Calculated properties

| Compound | Space group | Functional | Remark | Result | lab value |
|---|---|---|---|---|---|
| monoclinic La2N2Se | C2/c, No. 15 | r²SCAN | - | phonon cut-off frequency ν_max 1047 cm^-1; arithmetic mean of the phonon frequencies 260 cm^-1; equivalent Debye temperature for the first phonon frequency moment 498 K; maximum phonon gap width Δω_max 513 cm^-1; zero-point vibrational energy (ZPVE) 48.3 meV per atom; specific heat capacity at constant volume cV (T = 298 K) 0.277 J/(g K) | - |
| Rb2MnU3O11 | R-3c | r2SCAN+U | - | phonon cut-off frequency ν_max 813 cm^-1; arithmetic mean of the phonon frequencies 291 cm^-1; equivalent Debye temperature for the first phonon frequency moment 559 K; maximum phonon gap width Δω_max 74 cm^-1; zero-point vibrational energy (ZPVE) 54.2 meV per atom; specific heat capacity at constant volume cV (T = 298 K) 0.313 J/(g K) | - |
| monoclinic SbF5 | C2/c, No. 15 | r2SCAN+rVV10 | - | phonon cut-off frequency ν_max 749 cm^-1; highest longitudinal-optic mode frequency at the Brillouin zone centre 749 cm^-1; arithmetic mean of the phonon frequencies 313 cm^-1; equivalent Debye temperature for the first phonon frequency moment 600 K; maximum phonon gap width Δω_max 61 cm^-1; zero-point vibrational energy (ZPVE) 58.2 meV per atom | - |
| olivine-type Ca2SiSe4 | - | r2SCAN+rVV10 | - | phonon cut-off frequency ν_max 462 cm^-1; highest longitudinal-optic mode frequency at the Brillouin zone centre 462 cm^-1; arithmetic mean of the phonon frequencies 179 cm^-1; equivalent Debye temperature for the first phonon frequency moment 344 K; maximum phonon gap width Δω_max 131 cm^-1; zero-point vibrational energy (ZPVE) 33.4 meV per atom | - |
| orthorhombic barium magnesium fluoride Ba6Mg7F26 | Immm, No. 71 | r²SCAN | - | phonon cut-off frequency ν_max 583 cm^-1; highest longitudinal-optic mode frequency at the Brillouin zone centre 583 cm^-1; arithmetic mean of the phonon frequencies 261 cm^-1; equivalent Debye temperature for the first phonon frequency moment 500 K; maximum phonon gap width Δω_max 0 cm^-1; zero-point vibrational energy (ZPVE) 48.5 meV per atom | - |
| tetragonal palladium chromium tin oxide PdCrSnO6 | P42nm, No. 102 | r²SCAN | - | phonon cut-off frequency ν_max 760 cm^-1; arithmetic mean of the phonon frequencies 401 cm^-1; equivalent Debye temperature for the first phonon frequency moment 769 K; maximum phonon gap width Δω_max 31 cm^-1; zero-point vibrational energy (ZPVE) 74.6 meV per atom; specific heat capacity at constant volume cV (T = 298 K) 0.436 J/(g K) | - |
| hexagonal rubidium palladium fluoride Rb2PdF6 | P63mc, No. 186 | r²SCAN | - | phonon cut-off frequency ν_max 624 cm^-1; highest longitudinal-optic mode frequency at the Brillouin zone centre 624 cm^-1; arithmetic mean of the phonon frequencies 246 cm^-1; equivalent Debye temperature for the first phonon frequency moment 472 K; maximum phonon gap width Δω_max 239 cm^-1; zero-point vibrational energy (ZPVE) 45.7 meV per atom | - |
| Ru | - | r²SCAN | - | phonon cut-off frequency ν_max 264 cm^-1; arithmetic mean of the phonon frequencies 199 cm^-1; equivalent Debye temperature for the first phonon frequency moment 381 K; maximum phonon gap width Δω_max 0 cm^-1; zero-point vibrational energy (ZPVE) 37.0 meV per atom; specific heat capacity at constant volume cV (T = 298 K) 0.228 J/(g K) | Debye temperature 600 K (hexagonal, approximate) |
| orthorhombic ZrCr2SbO8 | Cmmm, No. 65 | r2SCAN+U | has imaginary modes; may be too low, without LO-TO splitting | phonon cut-off frequency ν_max 792 cm^-1 | - |
| trigonal strontium iron zirconium oxide Sr3Fe2ZrO9 | P-3m1, No. 164 | r2SCAN+U | has imaginary modes; may be too low, without LO-TO splitting | phonon cut-off frequency ν_max 815 cm^-1 | - |
| tetragonal calcium magnesium selenide Ca3MgSe4 | P4/mmm, No. 123 | r2SCAN+rVV10 | - | phonon cut-off frequency ν_max 293 cm^-1; highest longitudinal-optic mode frequency at the Brillouin zone centre 293 cm^-1; arithmetic mean of the phonon frequencies 153 cm^-1; equivalent Debye temperature for the first phonon frequency moment 294 K; maximum phonon gap width Δω_max 0 cm^-1; zero-point vibrational energy (ZPVE) 28.5 meV per atom | - |
| orthorhombic copper magnesium aluminum oxide CuMg14AlO16 | Pmmm, No. 47 | r²SCAN | - | phonon cut-off frequency ν_max 775 cm^-1; highest longitudinal-optic mode frequency at the Brillouin zone centre 775 cm^-1; arithmetic mean of the phonon frequencies 390 cm^-1; equivalent Debye temperature for the first phonon frequency moment 749 K; maximum phonon gap width Δω_max 0 cm^-1; zero-point vibrational energy (ZPVE) 72.6 meV per atom | - |
| cubic TaIr7 intermetallic | Fm-3m, No. 225 | r²SCAN | - | phonon cut-off frequency ν_max 205 cm^-1; arithmetic mean of the phonon frequencies 142 cm^-1; equivalent Debye temperature for the first phonon frequency moment 272 K; maximum phonon gap width Δω_max 0 cm^-1; zero-point vibrational energy (ZPVE) 26.3 meV per atom; specific heat capacity at constant volume cV (T = 298 K) 0.126 J/(g K) | - |
| tetragonal SnZnCuAgTe4 | I-4, No. 82 | r2SCAN+rVV10 | may be too low, without LO-TO splitting | phonon cut-off frequency ν_max 199 cm^-1 | - |
| BiGaCr2S6 | P21/m | r²SCAN | - | phonon cut-off frequency ν_max 421 cm^-1; highest longitudinal-optic mode frequency at the Brillouin zone centre 418 cm^-1; arithmetic mean of the phonon frequencies 226 cm^-1; equivalent Debye temperature for the first phonon frequency moment 434 K; maximum phonon gap width Δω_max 13 cm^-1; zero-point vibrational energy (ZPVE) 42.0 meV per atom | - |
| LiMnO(AsO4) | P-1 | r2SCAN+U | - | phonon cut-off frequency ν_max 908 cm^-1; arithmetic mean of the phonon frequencies 422 cm^-1; equivalent Debye temperature for the first phonon frequency moment 810 K; maximum phonon gap width Δω_max 10 cm^-1; zero-point vibrational energy (ZPVE) 78.5 meV per atom; specific heat capacity at constant volume cV (T = 298 K) 0.651 J/(g K) | - |